Computed values

antiperovskite Ti3InC in Pm-3m / DFT (r2SCAN) / field gradient Vzz (Ti): -11.4 ×10²¹ V/m² / field gradient's asymmetry (Ti): 0.00 / quadrupole coupling size (Ti): 68.3 MHz / highest NQR line (Ti): 14.6 MHz / field gradient Vzz (In): 0.00 ×10²¹ V/m² / field gradient Vzz (C): 0.00 ×10²¹ V/m²
Rh₂IrCu in P4/mmm, tetragonal / DFT (r2SCAN) / reflectance (450 nm): 73 % / reflectance (550 nm): 77 % / reflectance (633 nm): 78 % / reflectance (650 nm): 78 %
RbLiMnCl₄ in P2₁/m, monoclinic / r²SCAN+U+rVV10 / electrons per atom (filled shells, Rb 4p): 6.0 / band centre from the valence band top (filled shells, Rb 4p): -9.02 eV / electrons per atom (filled shells, Mn 3d): 5.2 / band centre from the valence band top (filled shells, Mn 3d): -2.59 eV / electrons per atom (filled shells, Cl 3p): 5.7 / band centre from the valence band top (filled shells, Cl 3p): -1.74 eV
ZnAlPS in R3m, rhombohedral / DFT (r2SCAN) / bulk over shear modulus: 1.89 / longitudinal sound speed: 6.63 km/s / transverse sound speed: 3.70 km/s / mean sound speed: 4.12 km/s / Debye temperature: 451 K / minimum lattice thermal conductivity: 1.1 W/(m K)
Zr6RuSb2 in P-62m / DFT (r2SCAN) / mean Bader charge (Zr): 1.04 e / mean Bader charge (Ru): -2.53 e / mean Bader charge (Sb): -1.85 e
SrLaMgIn in P4mm, tetragonal / DFT (r2SCAN) / absorption of a small sphere in water (400 to 700 nm): 23 μm²/μm³ / absorption of a small sphere in water (700 to 1350 nm): 5.7 μm²/μm³
Co₂WAl₃ in P4̄m2, tetragonal / DFT (r2SCAN) / density of states within about 0.2 eV of the Fermi level: 0.897 states/eV per atom / shear modulus (Hill average): 47.43 GPa / Young's modulus (Hill average): 128.9 GPa / elastic constant C11: 248.4 GPa / elastic constant C12: 109.5 GPa / elastic constant C13: 108.9 GPa
tetragonal PbTiO₃(100) on an orthorhombic CaZrO₃(010) substrate / r²SCAN+rVV10 / work of separation: 2.97 J/m² / shortest distance across: 1.91 Å / interface dipole: 1.58 eV
4H-SiC in P6₃mc, hexagonal, vacant Si site neighboring a substitutional F impurity at the C site / DFT (r2SCAN) / transition level above valence band (+2/+1): 0.33 eV / transition level above valence band (+1/0): 1.34 eV / transition level above valence band (0/-1): 1.70 eV / transition level above valence band (-1/-2): 2.23 eV / transition level above valence band (-2/-3): 2.49 eV
Hf₂WS₅Te in P3m1, trigonal / rVV10 / bulk modulus: 40 GPa
MgCoSi₃ in Cmmm, orthorhombic / DFT (r2SCAN) / interband ε2 (3 eV): 14 / interband ε2 (5 eV): 12
H-terminated diamond(111) contacted by ScB₁₂ / DFT (r2SCAN) / interface energy: 1.43 J/m²